First-principles data

As4S3Te3 [Immm], on the lattice of Sb4S3Te3 / GGA-PBE / calculated band gap Eg: 0.00 eV
Cs2GeBrCl3 [Imm2] / HSE / calculated band gap Eg: 1.99 eV